First-principles data

Calculations on rhombohedral LaAlO₃ in R3̄c with r²SCAN (remark: no self-trapped carrier was found) yield an electron self-trapping energy of 0.00 eV. With r2SCAN+rVV10, we obtain for Ba₂TiO₄ in P2₁/c an electron self-trapping energy of 0.62 eV, a separation between the self-trapped electron level and the bottom of the conduction band of 1.89 eV and an E_CBM − E_level for an electron self-trapped on titanium of 1.89 eV.